HfO4Zr in I-4m2 was studied in r2SCAN, where its conventional cell volume (12 atoms) equals 170.2 Å³ and its volume per atom equals 14.18 Å³. HfSeTe3 in Ama2 was studied in PET-OMAD-S (machine-learned potential), where its cell volume (Z = 4) equals 576.8 Å³ and its volume per atom equals 28.84 Å³. Within r2SCAN+rVV10, marcasite-type RuSb2 in Pnnm is found to have a unit cell volume of 127.6 Å³ and a number of formula units Z of 2. Within PET-OMAD-S (machine-learned potential), pyrite-type MgTe2 is found to have a conventional cell volume (12 atoms) of 342.6 Å³.